DFT results

Calculations on Sr2AlO3H (I4mm) with HSE06+BSE yield an E_b (lowest direct exciton) of 0.629 eV, an energy of the first bright exciton of 5.263 eV and a n_BSE(589 nm) of 2.024. With G0W0+BSE, we obtain for B-Ta2O5 (ε_[100] = +2.25%, uniaxial) an E_b (lowest direct exciton) of 0.428 eV, an energy of the first bright exciton of 4.258 eV and a n_BSE(589 nm) of 2.429. Experimentally, unstrained Ta2O5 (phase not stated) has a refractive index of 2.27 (at 488 nm). With HSE06+BSE, we obtain for KZn2BS3Cl2 (R32) an E_b (lowest direct exciton) of 0.769 eV, an energy of the first bright exciton of 3.577 eV and a n_BSE(589 nm) of 2.125. Calculations on Mg2 O3 Zn1 (Immm, no. 71) with HSE06+BSE yield an E_b (lowest direct exciton) of 0.595 eV and a n_BSE(589 nm) of 1.916. Calculations on Cl4 Cs2 F2 Ge1 (I4/mmm, no. 139) (ε_biax = +2% in the (001) plane) with HSE06+BSE yield an E_b (lowest direct exciton) of 1.883 eV, an energy of the first bright exciton of 3.486 eV and a n_BSE(589 nm) of 1.726. Calculations on scheelite CaWO4 with HSE06+BSE yield an E_b (lowest direct exciton) of 1.419 eV, an energy of the first bright exciton of 4.479 eV and a n_BSE(589 nm) of 2.058. Experiment gives it a refractive index of 1.918 (scheelite, at 589 nm).